DFT results

compound & symmetry & method & remark & magnetic moment per formula unit [μB] \\
\hline
rhombohedral Lu6MoO12 & - & r²SCAN & - & 0.00 \\
Fe2Ga2GeN5 & P1 & r²SCAN & - & 0.00 \\
Zr6Cu16Al7 & Fm-3m & r²SCAN & - & 0.00 \\
Sc2HfGa2 & P4/mbm, tetragonal & r²SCAN & - & 1.4 \\
Lu2WO6 & P2/c & r²SCAN & - & 0.00 \\
BaMg2P2 & Pnma, orthorhombic & HSEsol & - & 0.00 \\
AuAlWO6 & Pmma, orthorhombic & r²SCAN & - & 0.00 \\
TiTaIrPtSi2 & Pmm2, orthorhombic & PBEsol & - & 0.00 \\
Ni2GeF8 & C2/m, monoclinic & r²SCAN+U & - & 0.00 \\
V2CrB6 & P6/mmm, hexagonal & PBEsol & - & 0.77 \\
potassium hexafluorotitanate (K2TiF6) & P-3m1, trigonal & r²SCAN & - & 0.00 \\
Ta2AlCo5 & C222, orthorhombic & PBEsol+SOC & another spin order may be lower & 1.86 \\
ScZr2OsCu2 & P4/mmm, tetragonal & r²SCAN & - & 0.00 \\
Cs2CeCuF6 & Fm-3m, cubic & r²SCAN+U & the magnetic order is undecided & 1.0 \\
IrCl2F4 & P-1, triclinic & r²SCAN & - & 0.00 \\
Na2MgF4 & Fd-3m, cubic & r²SCAN & - & 0.00 \\